r2SCAN run on Hf2MoTi2S5Se5 [Cm] (remark: another spin order may be lower) finished: total magnetic moment per formula unit = 1.80 μB
r2SCAN+rVV10 run on B2SiTa2 [Pmmn] finished: total magnetic moment = 0.00 μB/formula unit